First-principles data

When Sr₅Mg (P4/mmm) (lattice parameters set to Ca₅Mg values) is calculated with r²SCAN, the bulk resistivity × MFP, c direction is 62.40 10⁻¹⁶ Ω m².